Simulation summary

[PET-MAD-S 1.6 (machine-learned potential)] C4 Ge4 Si5 Sn3 (Cm, No. 8): cell volume (32 atoms) = 553.3 Å³
[PBEsol] AlSiP3 (Pnma): conventional cell volume = 349.6 Å³, number of atoms in the cell = 20
[CHGNet 0.3.0 (machine-learned potential)] hexagonal FeTe (P6₃/mmc, No. 194): cell volume V = 73.58 Å³, number of formula units Z = 2
[r²SCAN] H3 La1 (P6₃cm, No. 185): unit-cell volume (Z = 6) = 293.3 Å³